DFT results

compound  symmetry  system  theory  remark  result
Y2PdSn3  Cm  -  r2SCAN  -  second-order elastic constant C11 117 GPa; second-order elastic constant C12 72.6 GPa; second-order elastic constant C13 39.5 GPa; second-order elastic constant C22 114 GPa; second-order elastic constant C23 66.6 GPa; second-order elastic constant C33 118 GPa
hexagonal As₃BaMn₃  P6₃/m  -  optB88-vdW  -  magnetization M 0.14 μB/atom
triclinic CeO₂₀Pa₉  P1̄  -  r2SCAN  -  degree of transport spin polarisation 97 %
orthorhombic CsEu₂LiO₄  Cmcm  -  HSE06  -  computed smallest direct band-gap energy Eg,dir 2.94 eV
SnGe2Si5  P-42m  -1% uniaxial strain along [001]  r2SCAN  -  mean strain normal to the load axis 0.277 %
LaRh₂/AlN(0001) Schottky contact  -  -  r2SCAN with HSE06 band edges  this method failed its lab check  n-type Schottky barrier 3.10 eV; p-type Schottky barrier 2.51 eV
hexagonal CuIn₅Y₃  P6̄2m  -  r2SCAN  -  bare Drude plasma energy 3.21 eV; smallest principal Drude plasma energy ħω_p 2.54 eV; lowest plasmon frequency 12.48 eV; total solar absorptance of an opaque surface 44 %; T_lum (film thickness 10 nm) 23 %; hyperbolic bandwidth 0.00 eV
DyAgTe2  P-421m  -  HSE06  -  electronic dielectric constant 9.27; RI 3.04; Δn 0.129; normal-incidence reflectance below the band gap 0.256; electronic polarizability αe 20.3 Å³ per formula unit
triclinic CaF₁₂Sb₂  P1̄  -  GW (G₀W₀@r2SCAN)  -  computed band gap 10.12 eV
hexagonal CdO  P6₃mc  -  r2SCAN + SOC  The undoped crystal's own electrons and holes change the coefficient by 10 μV/K or more up to 10¹⁹ per cm³ at 300 K, up to 10²⁰ at 600 K and up to 10²⁰ at 900 K, and the second set's often at heavier doping and lower temperature too. Those values, of which some even have their sign reversed, hang on the gap, and on giving electrons and holes the same relaxation time. r2SCAN usually makes a gap too narrow  intrinsic Saa(300 K) -134 uV/K; intrinsic Saa(600 K) -100 uV/K; intrinsic Saa(900 K) -90 uV/K; intrinsic Scc(300 K) -144 uV/K; intrinsic Scc(600 K) -113 uV/K; intrinsic Scc(900 K) -102 uV/K
trigonal Cs₂Mg₂O₇Si₂  P3̄1m  -  PET-OMAD-S (machine-learned potential)  -  bulk modulus K 108 GPa
La2Ir4GaSn3  P-4m2  -  r2SCAN  -  ħω_p 3.52 eV; rms Fermi velocity ⟨v_F²⟩^(1/2) 3.91 ×10⁵ m/s; ρ0 × λ 17.0 ×10⁻¹⁶ Ω m²; lowest plasma frequency ωp 2.49 eV; maximum plasma energy ħω_p 3.94 eV; ρλ product along the best axis 14.0 ×10⁻¹⁶ Ω m²
TiFe4In  F-43m  -  r2SCAN  -  magnetization M 1.28 μB/atom
hexagonal BN  -  pair made of a boron-on-nitrogen antisite defect and boron-site beryllium  PBE0  -  ε(0/-) − Ev 3.31 eV; ε(-/2-) − Ev 4.74 eV
tetragonal As₂MnO₈Zr  I4̄m2  -  r2SCAN+U  without LO-TO splitting  highest optical phonon frequency at Γ 922 cm-1
C24H18Cl2N2PdS2  P-1  -  r2SCAN  -  electronic band gap at the r2SCAN level without SOC 1.36 eV